Simulation summary

Calculations on CdMnSeTe (R3m) with DFT (PBEsol) (remark: not the ground state) yield a unit cell volume (hexagonal axes, 12 atoms) of 348.1 Å³ and a volume per atom of 29.01 Å³.
Calculations on NaLiB2O4 (P21/c) with r2SCAN meta-GGA yield a unit cell volume of 313.3 Å³ and a number of formula units Z of 4.
With r2SCAN+U, we obtain for FeSnSbO6 (P-31c) a cell volume V of 204.5 Å³ and a number of formula units Z of 2.
Calculations on Pt2SnGeSe2 (P21) with r2SCAN meta-GGA yield a unit cell volume of 237.9 Å³ and a number of atoms in the cell of 12.
Calculations on TiVSi4 (F222) with PET-MAD-S 1.6 (machine-learned potential) yield a unit cell volume (Z = 4) of 314.6 Å³ and a volume per atom of 13.11 Å³.
With r2SCAN meta-GGA, we obtain for CeRu2P2 (I4/mmm) a volume of the unit cell (Z = 2) of 161.6 Å³.
Calculations on In3GaSe4 (Pm) with PBE+D3(BJ) yield a cell volume V of 224.4 Å³ and a number of formula units Z of 1.
With r2SCAN meta-GGA, we obtain for Sr3LaAl3TaO12 (Cmmm) a conventional cell volume (80 atoms) of 913.6 Å³ and a volume per atom of 11.42 Å³.
Calculations on Ni3Cu2Ge (Cmmm) with HSE06 hybrid DFT yield a volume of the conventional unit cell of 136.5 Å³ and a number of formula units Z of 2.
With r2SCAN+rVV10, we obtain for KInS2 (C2/c) a unit cell volume (64 atoms) of 1774 Å³.
Calculations on NaOsO3 (Pnma) with r2SCAN meta-GGA yield a unit cell volume of 215.8 Å³ and a number of formula units Z of 4.
With DFT (PBEsol), we obtain for AlInGa2Sb4 (Cm) a unit cell volume of 967.4 Å³, a number of formula units Z of 4 and a volume per atom of 30.23 Å³.